Calculations on Y4GeAs3 (Pm-3m, No. 221) with r2SCAN yield a unscreened plasma energy of free electrons of 3.30 eV, a lowest plasmon of 16.06 eV, a sunlight absorbed by an opaque piece of 61 %, a daylight through a 10 nm film of 48 % and a mean interband ε2 from 800 to 2500 nm of 15. With r2SCAN, we obtain for Ti6OS2 (C2/m, No. 12) a colour CIELAB (L*) of 80, a colour CIELAB (a*) of 0.00, a colour CIELAB (b*) of 1 and a colour CIELAB (C*) of 1. With AM05, we obtain for Mg3Sc2Fe (P4/mmm, No. 123) a density of states within about 0.2 eV of the Fermi level of 0.479 states/eV per atom. Calculations on the (001) face of CaAuAl (Pnma, No. 62) (outermost layer Ca, subsurface Au) with r2SCAN yield a work function of 2.87 eV.